Q: What does DFT-r2SCAN give for RbFeO6I (space group P312, no. 149)?
A: The cell volume per atom is 15.5 Å³/atom.

Task: estimate the DFT-r2SCAN result for Ti15CrCu8O4 (space group R-3m, no. 166).
Answer: highest magnetic moment on any atom 2.63 Bohr magnetons, net magnetization 0.22 T, modulus of the electron spin polarization P(E_F) 14 % and E(lowest non-FM order) − E(FM) 104 meV per magnetic atom

Task: estimate the DFT-r2SCAN result for morinite (NaCa2Al2(PO4)2(OH)F4·2H2O) (at 300 K).
Answer: lattice contribution to the thermal conductivity parallel to a 3.1 W/m-K, lattice thermal conductivity along the b axis 2.5 W/m-K and lattice thermal conductivity along the c axis 2.3 W/m-K

Q: What does DFT-r2SCAN give for MnFe2Co3 (space group P-3m1)?
A: The bulk modulus is 206 GPa.

Task: estimate the DFT-r2SCAN result for Pd6Ga2B (space group Fm-3m, no. 225).
Answer: real part ε_1 of the complex permittivity for 633 nm light -14 and imaginary part of the dielectric function at 633 nm 29

Q: What does rSCAN give for BeZnS2 (space group P-4m2) (-3% biaxial strain in the (001) plane)?
A: The strain energy is 13.94 meV atom⁻¹ and the half-trace of the in-plane stress tensor (compression negative) is -4.469 GPa.

Task: estimate the DFT-r2SCAN result for Sc3CuIn3Si2 (space group P-62m, no. 189).
Answer: volume-specific absorption cross-section σ_abs/V of a small sphere in H₂O (400–700 nm) 12 μm²/μm³ and volume-specific absorption cross-section σ_abs/V of a small sphere in H₂O (700–1350 nm) 4.0 μm²/μm³

Task: estimate the DFT-HSE06 result for LiIrSe2 (space group R-3m, no. 166) (on the lattice of LiIrS2).
Answer: lowest Γ-point phonon frequency excluding acoustic modes (imaginary reported as negative) 201.8 1/cm

Q: What does DFT-PBEsol give for RbAuC2 (space group P4_2/mmc, no. 131)?
A: The mean clamped-ion dielectric constant is 4.076, the mean long-wavelength refractive index is 2.019 and the birefringence (n_e − n_o) is -0.450.

Q: What does r²SCAN+rVV10 give for K2Y2HfSe6 (space group C2/m, no. 12)?
A: The energy separation between the two highest valence bands is 0.00 eV.

Q: What does DFT-r2SCAN give for La3Pd7Cu2 (space group R-3m)?
A: The imaginary part of the dielectric constant due to interband transitions at 0.5 eV is 72, the imaginary part of the dielectric constant due to interband transitions at 0.75 eV is 46, the imaginary part of the dielectric constant due to interband transitions at 1 eV is 31, the imaginary part of the dielectric constant due to interband transitions at 1.25 eV is 31, the imaginary part of the dielectric constant due to interband transitions at 1.5 eV is 30 and the imaginary part of the dielectric constant due to interband transitions at 2 eV is 22.

Q: What does r²SCAN + SOC give for NbFePt3 (space group C2/c, no. 15)?
A: The Nb orbital moment for magnetization along the b axis is 0.004 Bohr magnetons.

Q: What does vdW-DF give for H_C (4-fold site) in Al6C3N2 (space group R-3m, no. 166) (1 in 9) (remark: doubtful: it includes the strain energy of another functional's geometry)?
A: The ΔE_sub is 2.41 eV.

Task: estimate the DFT-r2SCAN result for Sr2Ag4In5 (space group Immm, no. 71).
Answer: resistivity–mean free path product along the worst axis 20.4 ×10⁻¹⁶ Ω m²

Task: estimate the DFT-HSE06 result for V4NiGaC2 (space group P-6m2, no. 187).
Answer: cell volume per atom 11.1 Å³/atom

Task: estimate the DFT-r2SCAN result for Y3Rh8Pd (space group R3m, no. 160).
Answer: free-carrier plasma frequency 3.64 eV, Fermi-surface rms average of v_F 3.08 ×10⁵ m/s, figure of merit ρ_0λ 12.8 ×10⁻¹⁶ Ω m², minimum unscreened plasma frequency 3.43 eV, maximum plasma frequency 3.74 eV and product of resistivity and electron mean free path along the most favourable axis 12.3 ×10⁻¹⁶ Ω m²

Task: estimate the DFT-r2SCAN result for AcAl4 (space group P-6m2, no. 187).
Answer: magnetic moment 0.00 Bohr magnetons per atom

Q: What does DFT-r2SCAN give for Cm2WN4 (space group Fddd, no. 70)?
A: The average Bader charge of Cm is 1.94 e, the ⟨q_Bader⟩(W) is 2.38 e and the ⟨q_Bader⟩(N) is -1.56 e.

Q: What does HSE06 + SOC give for cubic indium phosphide (space group F-43m, no. 216)?
A: The intrinsic carrier concentration n_i at T = 900 K is 3.1e+15 per cm³.

Task: estimate the r²SCAN with HSE06 band edges result for interstitial N in Ca5Si2N6 (space group C2/m) (in the growth that favours it most) (remark: further charges may be stable).
Answer: formation energy with the Fermi level at midgap 2.49 eV

Q: What does DFT-PBEsol give for Ti3Nb3W2Al4 (space group I4/mmm, no. 139)?
A: The bulk modulus is 162 GPa.

Task: estimate the DFT-r2SCAN result for the (100) surface of Y2Sc2Ge2N (space group I4/mmm) (10.6 Å film).
Answer: WF 3.39 eV

Q: What does r²SCAN+rVV10 give for K2NiF4-type Ba2ZrO4?
A: The density is 6.07 g/cm^3, the energy relative to the most stable decomposition products is -8 meV atom⁻¹ and the cohesive energy per atom is 6.55 eV atom⁻¹.

Q: What does DFT-r2SCAN give for SrZnOTe (space group P3m1, no. 156)?
A: The magnetic moment is 0.00 Bohr magnetons per atom.

Q: What does DFT-r2SCAN give for Zr2Au3Al4 (space group Cmce, no. 64)?
A: The resistivity–mean free path product along the worst axis is 64.1 ×10⁻¹⁶ Ω m².

Q: What does DFT-r2SCAN give for BaRh2B2 (space group Fddd, no. 70)?
A: The resistivity–mean free path product along the worst axis is 42.7 ×10⁻¹⁶ Ω m².

Q: What does DFT-HSE06 give for WNi7 (space group P-6m2, no. 187) (remark: doubtful: a missing or small moment may come from starting with too little spin, or none)?
A: The lowest Γ-point phonon frequency excluding acoustic modes (imaginary reported as negative) is 94.58 1/cm.

Q: What does r²SCAN+U give for ZnNiScO4 (space group C2/c, no. 15) (at 600 K)?
A: The percentage ratio of third-order to harmonic forces under classical thermal sampling is 24, the percentage contribution of four-phonon processes to the scattering of heat-carrying phonons is 9 and the wave-like tunneling share of κ_L in percent is 9.

Task: estimate the DFT-r2SCAN result for Mn2IrN (space group P-6m2, no. 187).
Answer: density 11.6 g/cm^3

Task: estimate the DFT-PBEsol result for BaSr4Ca8 (space group C2/m, no. 12).
Answer: cell parameter a 12.65 Å, lattice parameter b 5.669 Å, unit-cell parameter c 16.46 Å, density 2.282 g/cm^3, ⟨d_NN⟩ 3.923 Å and angle β between the conventional lattice vectors a and c 94.47 deg

Task: estimate the DFT-HSE06 result for BaCoTeO5 (space group C2/c, no. 15).
Answer: theoretical direct band gap 2.82 eV and theoretical energy gap including spin-orbit interaction 2.79 eV

Q: What does RPA+ on HSE06's orbitals give for diffusion of interstitial Au in zinc-blende ZnS (1+ charge state) (remark: this method missed its lab check)?
A: The activation energy for 3D migration is 0.64 eV.